{"formula": "BiCaMn2O6", "sg": "Pmn21, orthorhombic", "xc": "r2SCAN+U", "average net Bader charge per Ca atom [e]": 1.61, "average net Bader charge per Bi atom [e]": 1.99, "average net Bader charge per Mn atom [e]": 1.90, "average net Bader charge per O atom [e]": -1.24}
{"formula": "ordered Sr0.5Ca0.5RuGe", "sg": "P4mm, tetragonal", "xc": "rev-vdW-DF2", "V/N [Å³/atom]": 22}
{"formula": "S2W", "sg": "P-6m2, hexagonal", "case": "tungsten monovacancy (V_{W}), Wyckoff site 2h, x = 1/3, y = 2/3, z = 0.32", "xc": "r2SCAN+rVV10 with HSE06 band edges", "remark": "further charges may be stable", "(−/0) charge transition level above the VBM [eV]": 0.46, "(−/0) charge transition level below the CBM [eV]": 1.22, "(2−/−) charge transition level above the VBM [eV]": 1.02, "(2−/−) charge transition level below the CBM [eV]": 0.66}
{"formula": "AgF4Li", "sg": "C2/m, monoclinic", "xc": "r2SCAN meta-GGA", "me* along b [m_e]": 0.56, "effective mass mn* for electrons 20° away from [101] [m_e]": 1.5, "effective mass mn* for electrons 14° away from [10−1] [m_e]": 40}
{"formula": "F5Fr3Li2", "sg": "Fmm2, orthorhombic", "xc": "r2SCAN meta-GGA", "electron mass parallel to the c-axis [m_e]": 0.38, "me*[100] [m_e]": 0.39, "me* along b [m_e]": 0.51}
{"formula": "BeCdS2", "sg": "Pna21, orthorhombic", "case": "substitutional lithium impurity at the cadmium site (Li_{Cd})", "xc": "DD-RSH-CAM", "remark": "further charges may be stable", "(−/+) charge transition level above the VBM [eV]": 0.64, "(−/+) charge transition level below the CBM [eV]": 3.51}
{"formula": "Co2In5La", "sg": "Immm, orthorhombic", "xc": "r2SCAN meta-GGA", "(ρλ)_max (worst transport axis) [×10⁻¹⁶ Ω m²]": 42.3}
{"formula": "As4Si2W", "sg": "R3m, rhombohedral", "xc": "r2SCAN meta-GGA", "crystal density [g/cm³]": 5.93, "energy of cohesion [eV/atom]": 4.20}